Simulation summary

Calculations on a neutral Se vacancy (site 1 of 2) in MnSe (space group R-3m) (24-atom cell) with PBEsol+DMFT (remark: not the ground state) yield a largest long-lived d-shell local moment in the paramagnetic state of 4.207 Bohr magnetons and an instantaneous d-shell moment (maximum over sites) of 4.274 Bohr magnetons.

With PBEsol+DMFT, we obtain for ZrNi$_2$Si$_2$ (space group I4/mmm, #139) a largest long-lived d-shell local moment in the paramagnetic state of 0.053 Bohr magnetons and an instantaneous d-shell moment (maximum over sites) of 0.966 Bohr magnetons.

With PBEsol+DMFT, we obtain for Zr$_2$CoNiSb$_2$ (space group P$\bar{4}$m2, #115) (fixed Zr$_2$CoNiBi$_2$ cell) a largest long-lived d-shell local moment in the paramagnetic state of 0.103 Bohr magnetons, an instantaneous d-shell moment (maximum over sites) of 1.377 Bohr magnetons and a quasiparticle mass enhancement factor m*/m$_b$ of 1.082.

With PBEsol+DMFT, we obtain for KNbS$_2$ (space group P$\bar{6}$m2, #187) a largest long-lived d-shell local moment in the paramagnetic state of 0.057 Bohr magnetons and an instantaneous d-shell moment (maximum over sites) of 1.658 Bohr magnetons.

Calculations on Ir$_2$PtCo$_3$ (space group P4/mmm, #123) with PBEsol+DMFT yield a largest long-lived d-shell local moment in the paramagnetic state of 0.618 Bohr magnetons, an instantaneous d-shell moment (maximum over sites) of 1.598 Bohr magnetons and a quasiparticle mass enhancement factor m*/m$_b$ of 1.723.

With PBEsol+DMFT, we obtain for Ti$_2$ZrSiGe$_5$ (space group C2, #5) a largest long-lived d-shell local moment in the paramagnetic state of 0.079 Bohr magnetons, an instantaneous d-shell moment (maximum over sites) of 1.630 Bohr magnetons and a quasiparticle mass enhancement factor m*/m$_b$ of 1.087.

With PBEsol+DMFT, we obtain for Co$_2$Rh$_3$Al$_3$ (space group P4/mmm, #123) a largest long-lived d-shell local moment in the paramagnetic state of 0.942 Bohr magnetons, an instantaneous d-shell moment (maximum over sites) of 1.611 Bohr magnetons and a quasiparticle mass enhancement factor m*/m$_b$ of 2.522.

With PBEsol+DMFT, we obtain for TiNb$_2$Sn (space group P4$_2$/mmc, #131) a largest long-lived d-shell local moment in the paramagnetic state of 0.338 Bohr magnetons, an instantaneous d-shell moment (maximum over sites) of 1.754 Bohr magnetons and a quasiparticle mass enhancement factor m*/m$_b$ of 1.213.

Calculations on Ni$_8$Zn (space group I4/mmm, #139) (-1% uniaxial deformation along [110]) with PBEsol+DMFT yield a largest long-lived d-shell local moment in the paramagnetic state of 0.271 Bohr magnetons, an instantaneous d-shell moment (maximum over sites) of 1.023 Bohr magnetons and a quasiparticle mass enhancement factor m*/m$_b$ of 2.127.

With PBEsol+DMFT, we obtain for LaCoIrAsP (space group C222, #21) a largest long-lived d-shell local moment in the paramagnetic state of 0.311 Bohr magnetons, an instantaneous d-shell moment (maximum over sites) of 1.420 Bohr magnetons and a quasiparticle mass enhancement factor m*/m$_b$ of 1.259.

Calculations on CoPtSe$_4$ (space group P2/m, #10) (+1.5% uniaxial deformation along [010]) with PBEsol+DMFT yield a largest long-lived d-shell local moment in the paramagnetic state of 0.064 Bohr magnetons, an instantaneous d-shell moment (maximum over sites) of 1.343 Bohr magnetons and a quasiparticle mass enhancement factor m*/m$_b$ of 1.122.

Calculations on Mo3VS3Se5 (space group P3m1) with PBEsol+DMFT yield a largest long-lived d-shell local moment in the paramagnetic state of 0.555 Bohr magnetons, an instantaneous d-shell moment (maximum over sites) of 1.840 Bohr magnetons and a quasiparticle mass enhancement factor m*/m$_b$ of 1.434.